GFN1-xTB (tight binding) predicts that orthorhombic ordered Ga₀.₇₅Al₀.₂₅P (#38) has a cell volume (16 atoms) of 355.4 Å³.
r²SCAN+rVV10 predicts that SrZnSnSe4 (Fdd2) has a cell volume of 6238 Å³ and a number of formula units Z of 32.